compound  space group  functional  remark  ratio of bulk to shear moduli (K/G)  P-wave velocity V_P [km s⁻¹]  transverse sound velocity [km s⁻¹]  Debye sound velocity v_D [km s⁻¹]  Debye characteristic temperature [K]  κ_min [W/(m·K)]
Cu₂Ag₃Au₃  Immm  r2SCAN  metallic, and in good metals electrons carry most of the heat  4.31  3.57  1.50  1.70  201  0.58
AgCrO₃F  C2/m  r2SCAN  -  3.00  2.07  0.99  1.12  136  0.38
ScMo₄  I4/m  r2SCAN  metallic, and in good metals electrons carry most of the heat  2.69  5.83  2.90  3.26  382  1.0
TiVMo₂O₆  R3  r2SCAN+U  -  2.57  7.20  3.64  4.08  542  1.6
PdCu₆Au₅  Immm  r2SCAN  metallic, and in good metals electrons carry most of the heat  3.43  3.97  1.82  2.05  251  0.72
Ag₂ZrSe₃  P1  r2SCAN  -  2.57  3.26  1.65  1.85  194  0.45
Y₂Mg₂Cu  Ibam  r2SCAN  metallic, and in good metals electrons carry most of the heat  2.43  4.31  2.22  2.49  256  0.58
strontium pyrotantalate  C2/m  r2SCAN  -  3.53  4.72  2.14  2.41  275  0.73